Calculated properties

* 10H-ZnS, +1.5% biaxial strain in (11-20), no Poisson relaxation: DD-r2SCANH calculated band gap 3.77 eV [observed: unstrained ZnS (β, F-43m): band gap = 3.6 eV (0 K)]